Computed values

formula; symmetry; theory; lightness in the CIE L*a*b* color space; CIELAB a*; color parameter b*; C*
Hf4MoIr3; I4/mmm, no. 139; r2SCAN meta-GGA; 77; -1; -1; 2